r2SCAN+U gives rhombohedral magnesium manganese aluminum oxide MgMnAl2O6 (R3, rhombohedral) (temperature: 300) (remark: without scattering by spins) a maximum directional κL at room temperature from the r2SCAN+U phonon Boltzmann transport equation of 26.43 W m⁻¹ K⁻¹, an orientation-averaged κph at room temperature with all elements monoisotopic (Boltzmann transport, r2SCAN with a Hubbard U correction) of 23.79 W m⁻¹ K⁻¹, a κL along a at room temperature (BTE, r2SCAN+U) of 22.19 W m⁻¹ K⁻¹, a r2SCAN+U phonon thermal conductivity in the b direction at room temperature from the Boltzmann transport equation of 22.19 W m⁻¹ K⁻¹ and a lattice thermal conductivity along the c axis at room temperature (BTE, r2SCAN+U) of 26.43 W m⁻¹ K⁻¹.